Simulation summary

Compound & Symmetry & Theory & Result \\
\hline
Cr1 Rh1 & No. 51 & r²SCAN with spin–orbit coupling & MAE per unit volume 1.31 MJ/m³; magnetocrystalline anisotropy energy 0.22 meV per magnetic atom \\
MnPd4Sb & C2/m & r²SCAN with spin–orbit coupling & MAE per unit volume 0.075 MJ/m³; magnetocrystalline anisotropy energy 0.045 meV per magnetic atom; magnetic anisotropy field H_K 0.35 T; κ (magnetic hardness) 0.57; upper bound on (BH)_max 57 kJ/m³; spin-only saturation magnetization μ₀M_s 0.54 T \\
Co4 Fe3 Ir1 & No. 123 & r²SCAN with spin–orbit coupling & MAE per unit volume 3.18 MJ/m³; magnetocrystalline anisotropy energy 0.27 meV per magnetic atom; magnetic anisotropy field H_K 3.7 T; κ (magnetic hardness) 0.93; upper bound on (BH)_max 914 kJ/m³; spin-only saturation magnetization μ₀M_s 2.14 T \\
In2 Mn1 O6 Zn1 & No. 146 & r²SCAN with spin–orbit coupling & MAE per unit volume 0.036 MJ/m³; magnetocrystalline anisotropy energy 0.025 meV per magnetic atom; spin-only saturation magnetization μ₀M_s 0.31 T \\
Co2 Ir1 Ta1 & No. 119 & r²SCAN with spin–orbit coupling & MAE per unit volume -5.24 MJ/m³; magnetocrystalline anisotropy energy -0.87 meV per magnetic atom; spin-only saturation magnetization μ₀M_s 0.58 T \\
NiIrVS4 & Imma & r²SCAN with spin–orbit coupling & MAE per unit volume 1.83 MJ/m³; magnetocrystalline anisotropy energy 0.67 meV per magnetic atom \\
Mn2 N1 Rh1 & No. 166 & r²SCAN with spin–orbit coupling & MAE per unit volume 2.15 MJ/m³; magnetocrystalline anisotropy energy 0.31 meV per magnetic atom \\
Co1 Ni5 Ti2 & No. 55 & r²SCAN with spin–orbit coupling & MAE per unit volume 0.090 MJ/m³; magnetocrystalline anisotropy energy 0.051 meV per magnetic atom; spin-only saturation magnetization μ₀M_s 0.09 T \\
HfTaFe2 & P4/mmm & r²SCAN with spin–orbit coupling & MAE per unit volume 2.88 MJ/m³; magnetocrystalline anisotropy energy 0.54 meV per magnetic atom \\
Ge1 Mn3 Pd12 & No. 123 & r²SCAN with spin–orbit coupling & MAE per unit volume -0.25 MJ/m³; magnetocrystalline anisotropy energy -0.12 meV per magnetic atom; spin-only saturation magnetization μ₀M_s 0.73 T \\
Cu2 Ga1 Mn1 S4 & No. 121 & r²SCAN with spin–orbit coupling & MAE per unit volume -0.087 MJ/m³; magnetocrystalline anisotropy energy -0.081 meV per magnetic atom; spin-only saturation magnetization μ₀M_s 0.31 T \\
mawbyite (PbFe2(AsO4)2(OH)2) & - & r²SCAN with spin–orbit coupling & MAE per unit volume 0.24 MJ/m³; magnetocrystalline anisotropy energy 0.15 meV per magnetic atom \\
Ni1 Rh6 W1 & No. 12 & r²SCAN with spin–orbit coupling & MAE per unit volume 0.20 MJ/m³; magnetocrystalline anisotropy energy 0.14 meV per magnetic atom; spin-only saturation magnetization μ₀M_s 0.07 T \\
Co1 K1 Li1 O3 & No. 63 & r²SCAN with spin–orbit coupling & MAE per unit volume 0.24 MJ/m³; magnetocrystalline anisotropy energy 0.10 meV per magnetic atom \\
As1 Cr2 & No. 129 & r²SCAN with spin–orbit coupling & MAE per unit volume 0.40 MJ/m³; magnetocrystalline anisotropy energy 0.059 meV per magnetic atom \\
Cr1 V2 Zn1 & No. 123 & r²SCAN with spin–orbit coupling & MAE per unit volume -0.11 MJ/m³; magnetocrystalline anisotropy energy -0.018 meV per magnetic atom \\